We ran HSE06+D3 on Mg₂Ga₂S₅ (#164) (temperature: 300) and found that its lattice thermal conductivity along the most conductive direction at 300 K from the Boltzmann transport equation with HSE06 is 16.22 W/(m K), its Tr(κ_L)/3 of the isotope-pure crystal at 300 K from the phonon Boltzmann equation with HSE06 is 11.90 W/(m K), its four-phonon scattering fraction for heat-carrying phonons at 300 K (BTE, HSE06) is 7.3 %, its HSE06 BTE mean free path Λ_50 at 50% thermal conductivity accumulation at 300 K is 48.6 nm, its lattice contribution to the a-axis thermal conductivity at 300 K (HSE06 + BTE) is 16.22 W/(m K) and its BTE-calculated LTC along the b axis at 300 K using HSE06 is 16.22 W/(m K).

When Inᵢ migration in fluorite-type calcium difluoride (#225) (singly positive) is calculated with r2SCAN (remark: r2SCAN's barrier changed by -0.34 eV from the smaller supercell to the larger, so it may not be converged in the cell's size), the 3D migration barrier is 1.64 eV.

When Na2TiF6 (P321) is calculated with r2SCAN, the m*_DOS (electrons) is 22 m0, the CB effective density of states at 300 K is 2.6e+21 cm⁻³, the energy separation to the next conduction band is 0.00 eV, the density of states effective mass of holes is 41 m0, the effective density of states at the valence band edge at 300 K is 6.7e+21 cm⁻³ and the splitting of the top two valence bands is 0.00 eV.

We ran PBEsol on Sn₂Bi₂Te₂S₃ (#8) and found that its ΔE_f is -0.28 eV/atom.

When Ta3Fe4Ga (R-3m) is calculated with r2SCAN, the electronic density of states N(E_F) with SO coupling is 0.39 per eV per atom.

We ran r2SCAN on Y2Au4AlSi3 (P-4m2) and found that its atomic volume is 18.6 Å^3/atom.

When PtInGe (#12) is calculated with r2SCAN, the In-site V_zz is 13.4 ×10²¹ V/m², the quadrupole asymmetry parameter for indium is 0.98, the absolute value of the nuclear quadrupole coupling constant of indium is 251 MHz, the highest nuclear quadrupole resonance frequency of indium is 38.3 MHz, the Ge-site V_zz is -5.17 ×10²¹ V/m² and the quadrupole asymmetry parameter for germanium is 0.13.

When Fe₂In (#164) (with the lattice vectors of Fe₂Al) is calculated with HSE06, the calculated E_gap is 0.00 eV.

We ran r2SCAN on Y₃MgAlS₇ (#173) and found that its n_o is 2.463 and its refractive index n_c (E ∥ c) is 2.460.

We ran PBEsol+DMFT on MnBeZn₂S₄ (#121) (with the lattice vectors of MgBeZn₂S₄) and found that its largest long-lived d-shell local moment in the paramagnetic state is 4.789 μB and its highest instantaneous on-site magnetic moment of the d electrons is 4.811 μB.

When RbCrGeS₃ (#11) is calculated with r2SCAN, the electron effective mass m* is 1.10 m0.

When Ca₂Cu₃Ge₂ (#12) is calculated with r2SCAN, the minimum Cu–Cu interatomic distance is 2.45 angstrom, the nearest-neighbour bond length d(Cu–Ge) is 2.51 angstrom and the nearest-neighbour bond length d(Ca–Cu) is 2.91 angstrom.

We ran r2SCAN on CaLa(O₂)₂F (#62) and found that its ΔE_f is -2.61 eV/atom.

We ran r2SCAN on Nd₄PdO₇ (#2) and found that its splitting of the top two valence bands is 0.01 eV.

When GdO(OH) (P21/m) is calculated with r2SCAN, the m_e* along b is 0.52 m0, the electron effective mass at 11° from the a axis is 0.69 m0 and the m_e* (11° from c*) is 0.79 m0.

We ran r2SCAN on ZnTaNbO₆ (#18) (temp. 600 K) and found that its lattice thermal conductivity is 2.3 W/(m K), its κ_L (isotopically pure) is 2.3 W/(m K), its κ_ph with boundary scattering for 100 nm grains is 2.1 W/(m K), its phononic thermal diffusivity is 0.68 mm²/s, its volumetric specific heat at constant volume is 3.35 MJ/(m³ K) and its C_v-weighted anharmonic phonon linewidth as % of frequency is 5.0.

When Bi₂OF₄ (#2) is calculated with r2SCAN+rVV10, the calculated density is 8.83 g/cm^3 and the cohesion energy is 4.00 eV/atom.

When La₆As₂PS₃ (#12) is calculated with r2SCAN+rVV10, the elastic constant C46 is -11.0 GPa.

We ran r2SCAN+rVV10 on LiMgSeI (#160) and found that its m*_DOS (electrons) is 0.26 m0, its CB effective density of states at 300 K is 3.3e+18 cm⁻³, its energy separation to the next conduction band is 2.20 eV, its hole effective mass m_h* is 1.5 m0, its density of states effective mass of holes is 3.8 m0 and its effective density of states at the valence band edge at 300 K is 1.9e+20 cm⁻³.

We ran r2SCAN on beta1-NiZn (#123) and found that its ε_2^inter(3 eV) is 6.4 and its ε_2^inter(5 eV) is 6.4.

When Ga₅NP₃As (#160) is calculated with r2SCAN (remark: without LO-TO splitting), the highest phonon wavenumber at q = 0 (without LO–TO splitting) is 593 cm^-1.

When Y₂NiPt₄Al₃ (#115) is calculated with r2SCAN (remark: metallic, and in good metals electrons carry most of the heat), the bulk-to-shear modulus ratio is 3.59, the longitudinal sound velocity is 4.39 km/s, the shear wave velocity is 1.98 km/s, the mean sound velocity v_m is 2.23 km/s, the characteristic Debye temperature Θ is 255 K and the minimum lattice thermal conductivity κ_min is 0.68 W/(m K).

We ran MACE-MPA-0 (machine-learned potential) on CaSbO₄ (#2) and found that its atomic volume is 14.8 Å^3/atom.

When Mg₄Zn₁₂TeS₁₅ (#160) is calculated with evGW0, the calculated E_gap is 3.93 eV.

When W₂Ru₅Ir (#38) is calculated with PET-OMAD-S (machine-learned potential), the lowest zone-center optical phonon frequency (negative if imaginary) is 85.68 cm^-1.

When TiSnPtS₆ (#146) (+1.2% (0001) biaxial strain) is calculated with SevenNet-0+D3(BJ) (machine-learned potential) (remark: doubtful: it relaxed to a cell whose proportions differ from the given one's by over 8%), the lowest zone-center optical phonon frequency (negative if imaginary) is 57.66 cm^-1.

We ran r2SCAN+rVV10 on K₂Ag₂Te₃ (#63) and found that its 3p orbital population per K atom (occupied states) is 6.0, its band center ε_3p − E_F of occupied K states is -14.66 eV, its 4d orbital population per Ag atom (occupied states) is 9.9, its band center ε_4d − E_F of occupied Ag states is -4.36 eV, its 5s orbital population per Te atom (occupied states) is 1.8 and its band center ε_5s − E_F of occupied Te states is -11.22 eV.

When Rb₃LiCu₂Br₈ (#12) is calculated with r2SCAN+U+rVV10, the mean Bader basin volume V_Bader of Rb is 29.3 Å^3, the mean Bader basin volume V_Bader of Li is 3.9 Å^3, the mean Bader basin volume V_Bader of Cu is 14.2 Å^3 and the mean Bader basin volume V_Bader of Br is 39.3 Å^3.

We ran HSE06 on the (11-1) surface of Ba2SrWO6 (C2/m) (ending in O over 2 Ba, from the bulk band edges) and found that its conduction band minimum below the vacuum level is 0.65 eV.

When TiNb₄C₄ (#8) is calculated with r2SCAN, the calculated density is 7.08 g/cm^3, the cohesion energy is 7.50 eV/atom and the total DOS at the Fermi energy is 0.317 per eV per atom.

We ran r2SCAN on 193Ir Mössbauer spectroscopy of VCr₄Ir₅ (#123) and found that its average Mössbauer isomer shift (IS) referenced to iridium metal is 1.19 mm/s.

When VC₁₀N₂H₈F₃ (#23) is calculated with r2SCAN+rVV10, the N-site V_zz is -6.83 ×10²¹ V/m², the quadrupole asymmetry parameter for nitrogen is 0.18, the absolute value of the nuclear quadrupole coupling constant of nitrogen is 3.37 MHz, the highest nuclear quadrupole resonance frequency of nitrogen is 2.68 MHz, the V-site V_zz is 10.3 ×10²¹ V/m² and the quadrupole asymmetry parameter for vanadium is 0.94.